Computed values

| Crystal | Theory | Remark | Result |
|---|---|---|---|
| β′-TaRu(110)/rhombohedral LaCuO2(01-12) interface | r2SCAN+rVV10 | this method failed a lab check: work of separation | W_sep 2.55 J/m^2 |
| Pd(001) on MoSi2(110) (molybdenum disilicide structure) | r2SCAN+rVV10 | this method failed its lab check | W_sep 4.37 J/m^2; work of adhesion (lesser of the work of separation and twice the metal surface energy) 4.20 J/m^2; contact angle (CA) 0 ° |
| hexagonal ZrB2(0001)/hexagonal Co(0001) interface | r2SCAN+rVV10 | - | W_sep 5.28 J/m^2; shortest film–substrate distance 2.03 Å; work function difference (ZrB2 minus Co) 1.05 eV |
| cubic GaAs(110)/cubic Bi4Si3O12(110) interface | r2SCAN+rVV10 | - | W_sep 0.518 J/m^2; shortest film–substrate distance 1.84 Å; interfacial dipole shift 0.513 eV |
| monoclinic CuAl(001)/rhombohedral Zr3O(10-11) interface | r2SCAN+rVV10 | - | W_sep 3.36 J/m^2; shortest film–substrate distance 2.54 Å; work function difference (CuAl minus Zr3O) 1.61 eV |
| I-4 Ti3Ge(100) on P21/c Pd7Se2(10-1) | r2SCAN+rVV10 | - | W_sep 4.14 J/m^2; shortest film–substrate distance 2.37 Å; work function difference (Ti3Ge minus Pd7Se2) -1.63 eV |
| orthorhombic AlGaN2(100) [wurtzite (11-20)]/cubic GaAs(110) interface | r2SCAN+rVV10 | - | W_sep 1.11 J/m^2; shortest film–substrate distance 1.93 Å; interfacial dipole shift -0.0705 eV |
| F-43m BN(100) on I41/a CaWO4(001) | r2SCAN+rVV10 | - | W_sep 2.54 J/m^2; shortest film–substrate distance 1.50 Å; interfacial dipole shift 2.75 eV |
| trigonal Co2AlSi2(0001)/hexagonal AlN(10-10) interface | r2SCAN+rVV10 | this method failed a lab check: work of separation | W_sep 1.95 J/m^2 |
| cubic LuS(100)/perovskite CaSnO3(001) interface | r2SCAN+rVV10 | this method failed a lab check: work of separation | W_sep 3.31 J/m^2 |
| NiAs-type RhTe(10-10)/trigonal HfS2(0001) interface | r2SCAN+rVV10 | this method failed a lab check: work of separation | W_sep 0.26 J/m^2 |
| P4/nmm TaMoN(001) on Pm-3m KMgF3(100) | r2SCAN+rVV10 | this method failed a lab check: work of separation | W_sep 0.628 J/m^2 |
| Y2Si2O7(110) (thortveitite type)–Rh(111) interface | r2SCAN+rVV10 | this method failed a lab check: a work of adhesion's change between two substrates | W_sep 1.24 J/m^2; work of adhesion (lesser of the work of separation and twice the metal surface energy) 1.24 J/m^2; contact angle (CA) 122 ° |
| F-43m TaRuSb(110) on I-42d CuInTe2(110) | r2SCAN+rVV10 | - | W_sep 2.08 J/m^2; shortest film–substrate distance 2.57 Å; interfacial dipole shift -0.11 eV |
| R3m InSe(0001) on F-43m BAs(110), fit 3 | r2SCAN+rVV10 | - | W_sep 0.259 J/m^2; shortest film–substrate distance 3.61 Å; interfacial dipole shift -0.00486 eV |
| cubic RbBr(110)/cubic GaAs(110) interface | r2SCAN+rVV10 | - | W_sep 0.284 J/m^2; shortest film–substrate distance 2.56 Å; interfacial dipole shift -2.14 eV |